Simulation summary

rhombohedral RbBiF₆ (R3̄) by HSE06 → enthalpy of formation -2.26 eV atom⁻¹
hexagonal NdAsO₄ (P6₂22) by r2SCAN → enthalpy of formation -2.51 eV atom⁻¹